According to r2SCAN+rVV10, ML GeSe in contact with VS2 has an unrelaxed work of adhesion of 0.364 J m-2, an interlayer distance of 3.21 Å, a work function Φ of the contact of 5.66 eV and a sheet-induced vacuum level shift of -0.583 eV.
At the r2SCAN+rVV10 level, ML MoSe2 in contact with Ni(100) shows an unrelaxed work of adhesion of 1.43 J m-2, an interlayer distance of 2.18 Å, a work function Φ of the contact of 5.07 eV and a sheet-induced vacuum level shift of -0.508 eV.
At the r2SCAN+rVV10 level, ML WSe2 in contact with Au(100) shows an unrelaxed work of adhesion of 0.718 J m-2, an interlayer distance of 2.798 Å, a work function Φ of the contact of 5.202 eV and a sheet-induced vacuum level shift of -0.813 eV.
According to r2SCAN+rVV10, monolayer WS2 on AuIn2(111) has an unrelaxed work of adhesion of 0.409 J m-2, an interlayer distance of 2.856 Å, a work function Φ of the contact of 4.210 eV and a sheet-induced vacuum level shift of 0.193 eV.